Crystal & Symmetry & Functional & Result & measured \\
\hline
SrMg8Zn4 & I4/mmm & r2SCAN & E$_{hull}$ 5 meV atom⁻¹; cohesive energy per atom 1.76 eV per atom; density of states at the Fermi energy 0.34 per eV per atom; band value of the electronic specific heat coefficient 10.3 mJ/(mol K²); crystal density 3.35 g/cm^3 & - \\
SrMo2Si2C & P4/mmm & r2SCAN & E$_{hull}$ 71 meV atom⁻¹; cohesive energy per atom 5.31 eV per atom; density of states at the Fermi energy 0.41 per eV per atom; band value of the electronic specific heat coefficient 5.76 mJ/(mol K²); crystal density 5.81 g/cm^3 & - \\
Y3Cu8Zn & R3m & r2SCAN & E$_{hull}$ 72 meV atom⁻¹; cohesive energy per atom 3.92 eV per atom; density of states at the Fermi energy 0.62 per eV per atom; band value of the electronic specific heat coefficient 17.5 mJ/(mol K²); crystal density 7.38 g/cm^3 & - \\
monoclinic Sc$_{6}$P$_{2}$SeS$_{3}$ & C2/m, #12 & r2SCAN & E$_{hull}$ 16 meV atom⁻¹; cohesive energy per atom 5.50 eV per atom; density of states at the Fermi energy 0.39 per eV per atom; band value of the electronic specific heat coefficient 10.9 mJ/(mol K²); crystal density 3.78 g/cm^3 & - \\
rhombohedral Ca$_{2}$Ni$_{3}$Cu & R-3m, #166 & r2SCAN & E$_{hull}$ 5 meV atom⁻¹; cohesive energy per atom 3.78 eV per atom; density of states at the Fermi energy 0.71 per eV per atom; band value of the electronic specific heat coefficient 10.08 mJ/(mol K²); crystal density 5.74 g/cm^3 & - \\
SrY2Ir9 & R-3m & r2SCAN & E$_{hull}$ 23 meV atom⁻¹; cohesive energy per atom 6.69 eV per atom; density of states at the Fermi energy 0.92 per eV per atom; band value of the electronic specific heat coefficient 26.0 mJ/(mol K²); crystal density 15.51 g/cm^3; formation energy per atom including spin-orbit coupling -0.522 eV per atom & - \\
Nb2IrSe6 & C2/m & r²SCAN+rVV10 & E$_{hull}$ 85 meV atom⁻¹; cohesive energy per atom 4.91 eV per atom; density of states at the Fermi energy 0.18 per eV per atom; band value of the electronic specific heat coefficient 3.96 mJ/(mol K²); crystal density 7.08 g/cm^3; formation energy per atom including spin-orbit coupling -0.751 eV per atom & - \\
hexagonal NdGa$_{2}$ & P6/mmm, #191 & r2SCAN & E$_{hull}$ 0.0 meV atom⁻¹; density of states at the Fermi energy 0.40 per eV per atom; band value of the electronic specific heat coefficient 2.82 mJ/(mol K²); crystal density 6.99 g/cm^3 & Sommerfeld coefficient 150 mJ/(mol K²) \\
orthorhombic La$_{6}$SbS$_{4}$ & Cmcm, #63 & r²SCAN+rVV10 & E$_{hull}$ 46 meV atom⁻¹; cohesive energy per atom 5.72 eV per atom; density of states at the Fermi energy 0.68 per eV per atom; band value of the electronic specific heat coefficient 17.5 mJ/(mol K²); crystal density 5.86 g/cm^3; formation energy per atom including spin-orbit coupling -2.046 eV per atom & - \\
monoclinic MnNi$_{6}$Cu$_{5}$ & P2/m, #10 & r2SCAN & E$_{hull}$ 84 meV atom⁻¹; cohesive energy per atom 4.20 eV per atom; density of states at the Fermi energy 0.77 per eV per atom; band value of the electronic specific heat coefficient 21.8 mJ/(mol K²); crystal density 9.05 g/cm^3 & - \\
tetragonal CrCoZn$_{2}$ & P4mm, #99 & r2SCAN & E$_{hull}$ 146 meV atom⁻¹; cohesive energy per atom 2.73 eV per atom; density of states at the Fermi energy 0.43 per eV per atom; band value of the electronic specific heat coefficient 4.04 mJ/(mol K²); crystal density 7.82 g/cm^3 & - \\
tetragonal La$_{2}$NiZn$_{3}$Ge$_{4}$ & P-4m2, #115 & r2SCAN & E$_{hull}$ 63 meV atom⁻¹; cohesive energy per atom 3.80 eV per atom; density of states at the Fermi energy 0.33 per eV per atom; band value of the electronic specific heat coefficient 7.7 mJ/(mol K²); crystal density 7.19 g/cm^3 & - \\
tetragonal Zr$_{2}$N & P4$_{2}$/mnm, #136 & r2SCAN & E$_{hull}$ 0.0 meV atom⁻¹; cohesive energy per atom 6.77 eV per atom; density of states at the Fermi energy 0.43 per eV per atom; band value of the electronic specific heat coefficient 3.06 mJ/(mol K²); crystal density 6.74 g/cm^3 & - \\
tetragonal MgMnCu$_{4}$Al$_{2}$ & P4/mmm, #123 & r2SCAN & E$_{hull}$ 37 meV atom⁻¹; cohesive energy per atom 3.66 eV per atom; density of states at the Fermi energy 0.27 per eV per atom; band value of the electronic specific heat coefficient 5.12 mJ/(mol K²); crystal density 6.02 g/cm^3 & - \\
Sc6PdAg5 & Cmmm & r2SCAN & E$_{hull}$ 3 meV atom⁻¹; cohesive energy per atom 3.92 eV per atom; density of states at the Fermi energy 0.69 per eV per atom; band value of the electronic specific heat coefficient 19.4 mJ/(mol K²); crystal density 6.48 g/cm^3 & - \\
tetragonal ScZr$_{2}$Cu & P4mm, #99 & r2SCAN & E$_{hull}$ 49 meV atom⁻¹; cohesive energy per atom 4.91 eV per atom; density of states at the Fermi energy 0.77 per eV per atom; band value of the electronic specific heat coefficient 7.28 mJ/(mol K²); crystal density 5.92 g/cm^3 & - \\
tetragonal Fe$_{4}$Pt$_{5}$Cu & P4/mmm, #123 & r2SCAN & E$_{hull}$ 18 meV atom⁻¹; cohesive energy per atom 5.41 eV per atom; density of states at the Fermi energy 0.59 per eV per atom; band value of the electronic specific heat coefficient 13.9 mJ/(mol K²); crystal density 15.17 g/cm^3; formation energy per atom including spin-orbit coupling -0.302 eV per atom & - \\
hexagonal Zr$_{5}$InBi$_{3}$ & P6$_{3}$/mcm, #193 & r2SCAN & E$_{hull}$ 0.0 meV atom⁻¹; cohesive energy per atom 4.67 eV per atom; density of states at the Fermi energy 0.41 per eV per atom; band value of the electronic specific heat coefficient 8.73 mJ/(mol K²); crystal density 9.56 g/cm^3; formation energy per atom including spin-orbit coupling -0.446 eV per atom & - \\
orthorhombic MgZr$_{2}$N$_{3}$ & Pnma, #62 & r2SCAN & E$_{hull}$ 5 meV atom⁻¹; cohesive energy per atom 6.32 eV per atom; density of states at the Fermi energy 0.16 per eV per atom; band value of the electronic specific heat coefficient 2.28 mJ/(mol K²); crystal density 5.95 g/cm^3 & - \\
tetragonal Mg$_{3}$PdPt$_{2}$ & P4/mmm, #123 & r2SCAN & E$_{hull}$ 6 meV atom⁻¹; cohesive energy per atom 4.28 eV per atom; density of states at the Fermi energy 0.20 per eV per atom; band value of the electronic specific heat coefficient 2.88 mJ/(mol K²); crystal density 10.16 g/cm^3; formation energy per atom including spin-orbit coupling -0.823 eV per atom & - \\
orthorhombic Y$_{4}$SnSe$_{2}$ & Cmcm, #63 & r²SCAN+rVV10 & E$_{hull}$ 35 meV atom⁻¹; cohesive energy per atom 5.22 eV per atom; density of states at the Fermi energy 0.63 per eV per atom; band value of the electronic specific heat coefficient 10.36 mJ/(mol K²); crystal density 5.63 g/cm^3; formation energy per atom including spin-orbit coupling -1.472 eV per atom & - \\
Ho3Pd4Ge4 & Immm & r2SCAN & E$_{hull}$ 0.0 meV atom⁻¹; density of states at the Fermi energy 0.57 per eV per atom; band value of the electronic specific heat coefficient 14.9 mJ/(mol K²); crystal density 9.94 g/cm^3 & - \\
tetragonal V$_{2}$CrNiIr$_{2}$Al$_{2}$ & P-4m2, #115 & r2SCAN & E$_{hull}$ 54 meV atom⁻¹; cohesive energy per atom 5.46 eV per atom; density of states at the Fermi energy 0.51 per eV per atom; band value of the electronic specific heat coefficient 9.60 mJ/(mol K²); crystal density 10.31 g/cm^3; formation energy per atom including spin-orbit coupling -0.597 eV per atom & - \\
HfZr2Rh2CuAl3 & Amm2 & r2SCAN & E$_{hull}$ 9 meV atom⁻¹; cohesive energy per atom 5.58 eV per atom; density of states at the Fermi energy 0.28 per eV per atom; band value of the electronic specific heat coefficient 5.94 mJ/(mol K²); crystal density 7.80 g/cm^3; formation energy per atom including spin-orbit coupling -0.770 eV per atom & - \\